{"compound": "Ca(111)/SrMoO3(110) (cubic perovskite structure) stack", "method": "r2SCAN+rVV10", "remark": "this method failed its lab check", "work of separation (WoS) [J/m2]": 1.82, "W_ad (capped at 2γ_metal) [J/m2]": 1.12, "wetting angle [deg]": 0}
{"compound": "Y2CoIrGa4", "space_group": "Amm2", "method": "r2SCAN", "number of electrons in occupied 4d states per Y atom": 2.1, "Y 4d-band center vs. E_F (occupied states) [eV]": -2.56, "number of electrons in occupied 3d states per Co atom": 7.9, "Co 3d-band center vs. E_F (occupied states) [eV]": -1.59, "number of electrons in occupied 5d states per Ir atom": 8.1, "Ir 5d-band center vs. E_F (occupied states) [eV]": -2.79}
{"compound": "Pm-3m RuAl(100) on Fm-3m Ca(100)", "method": "r2SCAN+rVV10", "work of interfacial separation [J/m2]": 2.79, "closest atomic contact across the interface [Å]": 2.69, "Φ(RuAl) − Φ(Ca) [eV]": 1.49}
{"compound": "Tl2LaSbS4", "space_group": "C2", "method": "HSE06", "computed electronic band gap [eV]": 1.67}